First-principles data

ZrFeRuSn [F-43m]
functional: r2SCAN meta-GGA
volume of the unit cell: 264.0 Å³
number of atoms in the cell: 16

monoclinic Li2IrS3 (lithium iridium sulfide) [C2/m, #12]
functional: DFT (PBE)
remark: doubtful: it relaxed to a cell whose proportions differ from the given one's by over 8%
volume of the unit cell: 535.9 Å³
number of formula units Z: 4

B2 AlPt
functional: PET-OMat-S (machine-learned potential)
volume of the unit cell: 29.52 Å³
number of formula units Z: 1
volume per atom: 14.76 Å³

cubic MgHfF6 (magnesium hafnium fluoride) [Fm-3m, #225]
functional: HSE06 hybrid DFT
volume of the unit cell: 507.8 Å³
number of formula units Z: 4

tetragonal FeHfZrS5 (iron hafnium zirconium sulfide) [P4/nmm, #129]
functional: r2SCAN+rVV10
volume of the unit cell (Z = 2): 309.6 Å³

tetragonal SrZn2PtGe (strontium zinc platinum germanide) [I4mm, #107]
functional: HSE06 hybrid DFT
volume of the unit cell (Z = 2): 202.0 Å³

tetragonal Mg2Zr2Cd intermetallic [I4/mmm, #139]
functional: SG4
volume of the unit cell (Z = 2): 213.7 Å³

LuIn2AlO6 [R3]
functional: SevenNet-l3i5 (machine-learned potential)
volume of the unit cell (hexagonal axes): 360.6 Å³
number of formula units Z: 3

In5GaN6 [Pmm2]
functional: r2SCAN meta-GGA
volume of the unit cell: 178.1 Å³
number of formula units Z: 1

orthorhombic VAg2 intermetallic [Cmcm, #63]
functional: MACE-MPA-0 (machine-learned potential)
volume of the unit cell: 203.6 Å³
number of formula units Z: 4

tetragonal Zn2CdS2Se [I-4m2, #119]
functional: PET-OMat-S (machine-learned potential)
volume of the unit cell (12 atoms): 278.8 Å³

BaPr2NiO5 [Immm]
functional: r2SCAN meta-GGA
volume of the unit cell: 271.4 Å³
number of atoms in the cell: 18

tetragonal FeCo2AlC (iron cobalt aluminum carbide) [P4/mmm, #123]
functional: MACE-MPA-0 (machine-learned potential)
volume of the unit cell (Z = 1): 52.08 Å³

orthorhombic FeSI [I212121, #24]
functional: r2SCAN meta-GGA
volume of the unit cell: 382.1 Å³
number of atoms in the cell: 12
volume per atom: 31.84 Å³

orthorhombic Zn4S2SeTe [Ama2, #40]
functional: PET-OMAD-S (machine-learned potential)
volume of the unit cell: 706.8 Å³
number of atoms in the cell: 32

W3Mo3Al2 [R32]
functional: r2SCAN meta-GGA
volume of the unit cell (hexagonal axes): 366.0 Å³
number of formula units Z: 3

trigonal SnZnSe2 (tin zinc selenide) [P3m1, #156]
functional: r2SCAN+rVV10
volume of the unit cell: 220.1 Å³
number of atoms in the cell: 8

Cs3NbAl2C3 [P-62m]
functional: PET-OMat-S (machine-learned potential)
volume of the unit cell: 204.6 Å³
number of formula units Z: 1

BaFeF5 [P21/c]
functional: r2SCAN+U
volume of the unit cell (56 atoms): 857.4 Å³

triclinic Mo2O2ICl7 [P1, #1]
functional: r2SCAN+rVV10
volume of the unit cell: 289.7 Å³
number of formula units Z: 1

orthorhombic BiSnInNi6Sb [Pmm2, #25]
functional: DFT (PBE)
volume of the unit cell: 162.6 Å³
number of atoms in the cell: 10

Cs2CuNbSe4 [Fddd]
functional: revPBE+D3
volume of the unit cell: 2098 Å³
number of atoms in the cell: 64
volume per atom: 32.78 Å³

trigonal ErCu2ScTe4 (erbium copper scandium telluride) [P3m1, #156]
functional: r2SCAN+rVV10
volume of the unit cell: 211.1 Å³
number of atoms in the cell: 8

Ca2Mn2CuO5 [Cmmm]
functional: PBE+U
volume of the unit cell: 260.2 Å³
number of formula units Z: 2

Zn2WMoN4 [P-6m2]
functional: PET-OMat-S (machine-learned potential)
volume of the unit cell (8 atoms): 80.56 Å³
volume per atom: 10.07 Å³

orthorhombic CaPdP (calcium palladium phosphide) [Amm2, #38]
functional: PET-OMat-S (machine-learned potential)
volume of the unit cell: 122.6 Å³
number of atoms in the cell: 6
volume per atom: 20.43 Å³

rhombohedral Rb2CePd3F12 (rubidium cerium palladium fluoride) [R-3m, #166]
functional: r2SCAN meta-GGA
volume of the unit cell (hexagonal axes): 948.2 Å³
number of formula units Z: 3

trigonal Hf3Ge2N2 [P-3m1, #164]
functional: r2SCAN meta-GGA
volume of the unit cell (Z = 1): 103.9 Å³
volume per atom: 14.84 Å³

MgY2In [Immm]
functional: HSEsol
volume of the unit cell (Z = 2): 205.8 Å³

monoclinic MgPb2SnS4 (magnesium lead tin sulfide) [P2/m, #10]
functional: BLYP
volume of the unit cell: 206.3 Å³
number of formula units Z: 1

tetragonal Pb2AlNbO6 (lead aluminum niobium oxide) [P4/mmm, #123]
functional: MACE-MPA-0 (machine-learned potential)
volume of the unit cell: 128.1 Å³
number of atoms in the cell: 10
volume per atom: 12.81 Å³

monoclinic Ba2SrCaO4 (barium strontium calcium oxide) [P2/m, #10]
functional: PET-MAD-S 1.6+D3(BJ) (machine-learned potential)
volume of the unit cell: 144.5 Å³
number of formula units Z: 1